{"compound": "FeNi", "space_group": "Pm-3m", "method": "DFT-r2SCAN", "conventional cell volume [Å³]": 22.97, "number of atoms in the cell": 2}
{"compound": "Li3NiO2", "space_group": "P42/mnm", "method": "SevenNet-0 (machine-learned potential)", "conventional cell volume [Å³]": 133.1, "number of formula units Z": 2, "volume per atom [Å³]": 11.09}
{"compound": "beta-BaZn2As2", "space_group": "I4/mmm", "method": "rSCAN", "conventional cell volume (10 atoms) [Å³]": 230.2}
{"compound": "marcasite-type ruthenium diarsenide", "method": "r2SCAN0", "conventional cell volume (6 atoms) [Å³]": 98.34, "volume per atom [Å³]": 16.39}
{"compound": "NbMo2Te5I", "space_group": "R3m", "method": "r2SCAN+rVV10", "conventional cell volume (hexagonal axes, Z = 3) [Å³]": 713.3, "volume per atom [Å³]": 26.42}
{"compound": "Sr2La2O5", "space_group": "Cmcm", "method": "DFT-r2SCAN", "conventional cell volume (Z = 4) [Å³]": 629.6, "volume per atom [Å³]": 17.49}
{"compound": "In3Al2As5", "space_group": "R3m", "method": "PET-OMat-S (machine-learned potential)", "conventional cell volume (hexagonal axes) [Å³]": 812.4, "number of formula units Z": 3}
{"compound": "Pb3Hg3S2Te4", "space_group": "P3m1", "method": "vdW-DF3-opt1", "conventional cell volume (Z = 1) [Å³]": 435.7}
{"compound": "Zr4Cu2In5", "space_group": "P2/m", "method": "DFT-r2SCAN", "conventional cell volume [Å³]": 224.8, "number of formula units Z": 1}
{"compound": "BaAgSn2S6", "space_group": "C2/c", "method": "r2SCAN+rVV10", "conventional cell volume [Å³]": 1032, "number of atoms in the cell": 40, "volume per atom [Å³]": 25.81}
{"compound": "LaMnO3", "space_group": "Pnma", "method": "DFT-PBEsol", "conventional cell volume [Å³]": 233.2, "number of formula units Z": 4, "volume per atom [Å³]": 11.66}
{"compound": "C12H18Fe3N4O18", "space_group": "P-1", "method": "r2SCAN+U+rVV10", "conventional cell volume [Å³]": 499.9, "number of formula units Z": 1, "volume per atom [Å³]": 9.090}
{"compound": "MgTiN2", "space_group": "R-3m", "method": "DFT-r2SCAN", "conventional cell volume (hexagonal axes, Z = 3) [Å³]": 117.0}
{"compound": "CaS2 (calcium disulphide)", "space_group": "C2/c", "method": "DFT-r2SCAN", "conventional cell volume [Å³]": 268.0, "number of atoms in the cell": 12}
{"compound": "DySI", "space_group": "Pmmn", "method": "r2SCAN+D3(BJ)", "remark": "not the ground state", "conventional cell volume [Å³]": 203.7, "number of formula units Z": 2}
{"compound": "GeSi2N4", "space_group": "Pm", "method": "PET-OMAD-S (machine-learned potential)", "conventional cell volume [Å³]": 155.3, "number of atoms in the cell": 14}
{"compound": "LiGaSe2", "space_group": "I-42d", "method": "HISS", "conventional cell volume [Å³]": 368.7, "number of atoms in the cell": 16}
{"compound": "C15 CaNi2", "space_group": "Fd-3m", "method": "PET-OMat-S (machine-learned potential)", "conventional cell volume (24 atoms) [Å³]": 368.8}
{"compound": "Sr2AlTaO6 (strontium aluminum tantalate)", "space_group": "P4/mmm", "method": "DFT-PBEsol", "conventional cell volume (Z = 1) [Å³]": 120.1, "volume per atom [Å³]": 12.01}
{"compound": "LiAgB2Si2", "space_group": "P-3m1", "method": "DFT-PBE", "conventional cell volume [Å³]": 81.71, "number of atoms in the cell": 6}
{"compound": "InGaBP3", "space_group": "Imm2", "method": "DFT-PBEsol", "conventional cell volume [Å³]": 221.4, "number of formula units Z": 2, "volume per atom [Å³]": 18.45}
{"compound": "Rb2Se5", "space_group": "P212121", "method": "r2SCAN+rVV10", "conventional cell volume [Å³]": 876.1, "number of atoms in the cell": 28}
{"compound": "Ti3Cu3Sb4", "space_group": "Fdd2", "method": "r2SCAN+rVV10", "conventional cell volume (80 atoms) [Å³]": 1534, "volume per atom [Å³]": 19.18}
{"compound": "Ho", "space_group": "P63/mmc", "method": "DFT-PBE", "conventional cell volume (2 atoms) [Å³]": 68.84}